Computed values

Task: estimate the DFT (r2SCAN) result for tetragonal Ag$_2$CuIn (#119).
Answer: unit-cell volume 135.1 Å³, number of formula units Z 2 and volume per atom 16.89 Å³

Task: estimate the r²SCAN+rVV10 result for triclinic TiWO$_5$ (#2).
Answer: unit cell volume (14 atoms) 154.8 Å³

Task: estimate the DFT (r2SCAN) result for tetragonal PbTe$_2$ (#140).
Answer: cell volume V (12 atoms) 405.7 Å³ and volume per atom 33.81 Å³

Task: estimate the DFT (r2SCAN) result for triclinic MgGaAlSe$_3$Te (#1).
Answer: unit cell volume 191.5 Å³ and number of atoms in the cell 7

Task: estimate the HISS result for tetragonal Pb$_4$Zr$_3$O$_{10}$ (#139).
Answer: unit cell volume 499.1 Å³ and number of atoms in the cell 34

Q: What does DFT (PBEsol) give for tetragonal GaZn$_2$ (#139)?
A: The cell volume (6 atoms) is 91.51 Å³.

Q: What does DFT (r2SCAN) give for Ca2ReTcO6 (R-3)?
A: The volume of the conventional unit cell (hexagonal axes) is 351.9 Å³ and the number of formula units Z is 3.

Q: What does DFT (PBEsol) give for orthorhombic HfIrSn (#62)?
A: The unit cell volume is 226.6 Å³ and the number of atoms in the cell is 12.

Task: estimate the DFT (r2SCAN) result for rhombohedral Sb (#148).
Answer: unit cell volume (hexagonal axes, 24 atoms) 766.5 Å³

Q: What does PET-OMat-S (machine-learned potential) give for CrRu3 (Imm2)?
A: The conventional cell volume (Z = 2) is 106.4 Å³.

Q: What does DFT (PBEsol) give for tetragonal In$_4$AlN$_4$As (#119)?
A: The conventional cell volume (20 atoms) is 326.6 Å³.

Q: What does DFT (PBE) give for hexagonal LiBeAs (#194)?
A: The unit cell volume is 93.98 Å³, the number of formula units Z is 2 and the volume per atom is 15.66 Å³.

Q: What does DFT (r2SCAN) give for monoclinic Li$_5$Fe$_2$N$_4$ (#5)?
A: The conventional cell volume is 206.6 Å³, the number of atoms in the cell is 22 and the volume per atom is 9.390 Å³.

Q: What does r²SCAN+U give for rhombohedral SrMnO$_2$ (#166)?
A: The unit cell volume (hexagonal axes) is 165.6 Å³ and the number of atoms in the cell is 12.

Q: What does DFT (PBEsol) give for Mn3Cr3Fe5Si5 (R3m) (remark: doubtful)?
A: The unit cell volume (hexagonal axes) is 517.9 Å³ and the number of atoms in the cell is 48.

Task: estimate the r²SCAN+rVV10 result for monoclinic C$_9$H$_3$Cl$_2$NO$_2$S (#15).
Answer: cell volume V 1827 Å³, number of formula units Z 8 and volume per atom 12.69 Å³